compound; symmetry; case; method; thermopower at n = 10¹⁹ cm⁻³ and T = 600 K within the constant scattering time approximation [uV/K]; electron conductivity effective mass at 600 K and a carrier concentration of 10¹⁹ cm⁻³ [m₀]; n-type complexity factor Nv*K* at 600 K and n = 10¹⁹ cm⁻³; power factor S²σ at optimal electron doping at 600 K for a relaxation time of 10 fs [μW/(cm K²)]; maximum n-type power factor along the best axis at 600 K (τ = 10 fs) [μW/(cm K²)]; n-type power factor anisotropy at 600 K (best-axis peak over worst-axis value at the same doping)
K₂Ni₃Se₄; Fddd; temperature: 600, bands: hse06, doping: 19; Boltzmann transport at a constant relaxation time (r²SCAN's bands fitted to HSE06's, with spin-orbit coupling); -511; 1.15; 3.5; 37.0; 40.2; 1.2